Computed values

crystal	symmetry	method	result
NaPdPb	Fmmm	r²SCAN	absorptive part of the interband relative permittivity at 3 eV 9.2; absorptive part of the interband relative permittivity at 5 eV 4.7
VAgSb	P4/nmm	r²SCAN	absorptive part of the interband relative permittivity at 3 eV 16; absorptive part of the interband relative permittivity at 5 eV 8.3
Zr2Rh6B	Fm-3m	r²SCAN	absorptive part of the interband relative permittivity at 3 eV 28; absorptive part of the interband relative permittivity at 5 eV 10
TiAl	Pmma, orthorhombic	r²SCAN	absorptive part of the interband relative permittivity at 0.5 eV 66; absorptive part of the interband relative permittivity at 0.75 eV 35; absorptive part of the interband relative permittivity at 1 eV 29; absorptive part of the interband relative permittivity at 1.25 eV 29; absorptive part of the interband relative permittivity at 1.5 eV 21; absorptive part of the interband relative permittivity at 2 eV 21
Ca2PtIn	P4/mmm	r²SCAN	absorptive part of the interband relative permittivity at 0.5 eV 26; absorptive part of the interband relative permittivity at 0.75 eV 26; absorptive part of the interband relative permittivity at 1 eV 29; absorptive part of the interband relative permittivity at 1.25 eV 31; absorptive part of the interband relative permittivity at 1.5 eV 14; absorptive part of the interband relative permittivity at 2 eV 6.1
TaRh5Ga4	P4/mmm, tetragonal	r²SCAN	absorptive part of the interband relative permittivity at 0.5 eV 37; absorptive part of the interband relative permittivity at 0.75 eV 27; absorptive part of the interband relative permittivity at 1 eV 26; absorptive part of the interband relative permittivity at 1.25 eV 29; absorptive part of the interband relative permittivity at 1.5 eV 27; absorptive part of the interband relative permittivity at 2 eV 18
Pd5Al6	Immm	r²SCAN	absorptive part of the interband relative permittivity at 3 eV 9.1; absorptive part of the interband relative permittivity at 5 eV 6.4
YAuSi3	P2/m, monoclinic	r²SCAN	absorptive part of the interband relative permittivity at 3 eV 19; absorptive part of the interband relative permittivity at 5 eV 9.6
TiP	P63/mmc	r²SCAN	absorptive part of the interband relative permittivity at 0.5 eV 30; absorptive part of the interband relative permittivity at 0.75 eV 28; absorptive part of the interband relative permittivity at 1 eV 28; absorptive part of the interband relative permittivity at 1.25 eV 24; absorptive part of the interband relative permittivity at 1.5 eV 16; absorptive part of the interband relative permittivity at 2 eV 14
VCoNi2	P4/mmm, tetragonal	r²SCAN	absorptive part of the interband relative permittivity at 0.5 eV 54; absorptive part of the interband relative permittivity at 0.75 eV 48; absorptive part of the interband relative permittivity at 1 eV 51; absorptive part of the interband relative permittivity at 1.25 eV 57; absorptive part of the interband relative permittivity at 1.5 eV 48; absorptive part of the interband relative permittivity at 2 eV 42
Y4InN2S	P-6m2, hexagonal	r²SCAN	absorptive part of the interband relative permittivity at 0.5 eV 14; absorptive part of the interband relative permittivity at 0.75 eV 14; absorptive part of the interband relative permittivity at 1 eV 13; absorptive part of the interband relative permittivity at 1.25 eV 16; absorptive part of the interband relative permittivity at 1.5 eV 8.1; absorptive part of the interband relative permittivity at 2 eV 7.7
CaMg4Cu	Pmma, orthorhombic	r²SCAN	absorptive part of the interband relative permittivity at 0.5 eV 105; absorptive part of the interband relative permittivity at 0.75 eV 45; absorptive part of the interband relative permittivity at 1 eV 28; absorptive part of the interband relative permittivity at 1.25 eV 29; absorptive part of the interband relative permittivity at 1.5 eV 29; absorptive part of the interband relative permittivity at 2 eV 14
Ba2Sr	Immm, orthorhombic	r²SCAN	absorptive part of the interband relative permittivity at 3 eV 4.1; absorptive part of the interband relative permittivity at 5 eV 1.7
NbNi8RhAl2	P4/mmm, tetragonal	r²SCAN	absorptive part of the interband relative permittivity at 0.5 eV 39; absorptive part of the interband relative permittivity at 0.75 eV 49; absorptive part of the interband relative permittivity at 1 eV 54; absorptive part of the interband relative permittivity at 1.25 eV 59; absorptive part of the interband relative permittivity at 1.5 eV 57; absorptive part of the interband relative permittivity at 2 eV 33
Ag2In	I4/mmm, tetragonal	r²SCAN	absorptive part of the interband relative permittivity at 0.5 eV 37; absorptive part of the interband relative permittivity at 0.75 eV 28; absorptive part of the interband relative permittivity at 1 eV 20; absorptive part of the interband relative permittivity at 1.25 eV 19; absorptive part of the interband relative permittivity at 1.5 eV 18; absorptive part of the interband relative permittivity at 2 eV 12
SnTaS3	Pnma, orthorhombic	r2SCAN+rVV10	absorptive part of the interband relative permittivity at 0.5 eV 6.6; absorptive part of the interband relative permittivity at 0.75 eV 4.2; absorptive part of the interband relative permittivity at 1 eV 2.0; absorptive part of the interband relative permittivity at 1.25 eV 6.0; absorptive part of the interband relative permittivity at 1.5 eV 12; absorptive part of the interband relative permittivity at 2 eV 11
Pt2AlCrO8	Immm	r²SCAN	absorptive part of the interband relative permittivity at 0.5 eV 17; absorptive part of the interband relative permittivity at 0.75 eV 9.6; absorptive part of the interband relative permittivity at 1 eV 5.7; absorptive part of the interband relative permittivity at 1.25 eV 2.4; absorptive part of the interband relative permittivity at 1.5 eV 2.4; absorptive part of the interband relative permittivity at 2 eV 2.7
SrPtGa2	Cmcm, orthorhombic	r²SCAN	absorptive part of the interband relative permittivity at 0.5 eV 44; absorptive part of the interband relative permittivity at 0.75 eV 36; absorptive part of the interband relative permittivity at 1 eV 32; absorptive part of the interband relative permittivity at 1.25 eV 22; absorptive part of the interband relative permittivity at 1.5 eV 22; absorptive part of the interband relative permittivity at 2 eV 15
SrIn4Sn4	P42/nmc, tetragonal	r²SCAN	absorptive part of the interband relative permittivity at 3 eV 12; absorptive part of the interband relative permittivity at 5 eV 2.9
Nb3Rh2Ir3	Pmmm, orthorhombic	r²SCAN	absorptive part of the interband relative permittivity at 0.5 eV 71; absorptive part of the interband relative permittivity at 0.75 eV 52; absorptive part of the interband relative permittivity at 1 eV 40; absorptive part of the interband relative permittivity at 1.25 eV 33; absorptive part of the interband relative permittivity at 1.5 eV 38; absorptive part of the interband relative permittivity at 2 eV 37
Mg6NiPd5	Cmmm	r²SCAN	absorptive part of the interband relative permittivity at 3 eV 8.6; absorptive part of the interband relative permittivity at 5 eV 3.9
Y4PtAg3	Pmm2	r²SCAN	absorptive part of the interband relative permittivity at 3 eV 6.2; absorptive part of the interband relative permittivity at 5 eV 5.3
Hf2Ni6Ge	P-3m1	r²SCAN	absorptive part of the interband relative permittivity at 3 eV 13; absorptive part of the interband relative permittivity at 5 eV 8.3
UPuFeRu	F-43m, cubic	r²SCAN	absorptive part of the interband relative permittivity at 0.5 eV 55; absorptive part of the interband relative permittivity at 0.75 eV 44; absorptive part of the interband relative permittivity at 1 eV 51; absorptive part of the interband relative permittivity at 1.25 eV 60; absorptive part of the interband relative permittivity at 1.5 eV 57; absorptive part of the interband relative permittivity at 2 eV 50